orthorhombic LaYTe₆ [No. 38]
functional: PBE+D3(BJ)
unit-cell volume: 481.0 Å³
number of formula units Z: 2

monoclinic Sn₄S₄TeSe₃ [No. 6]
functional: r²SCAN+D3(BJ)
unit-cell volume (12 atoms): 307.1 Å³

cubic ScZr₃O [No. 221]
functional: SOGGA11
unit-cell volume (Z = 1): 94.19 Å³

trigonal CsTlTiF₆ [No. 156]
functional: LDA
remark: doubtful: it relaxed to a cell whose proportions differ from the given one's by over 8%
unit-cell volume: 140.5 Å³
number of atoms in the cell: 9
volume per atom: 15.62 Å³

CaThIBr5 [P1]
functional: PET-MAD-S 1.6+D3(BJ) (machine-learned potential)
unit-cell volume (8 atoms): 298.3 Å³

tetragonal Mn₂FeZn [No. 99]
functional: r2SCAN
unit-cell volume (4 atoms): 54.32 Å³
volume per atom: 13.58 Å³

rhombohedral Sn₄As₃ [No. 166]
functional: r²SCAN+rVV10
unit-cell volume (hexagonal axes): 523.5 Å³
number of atoms in the cell: 21

CuAu2AgIn2 [R3m]
functional: r2SCAN
unit-cell volume (hexagonal axes): 378.8 Å³
number of atoms in the cell: 18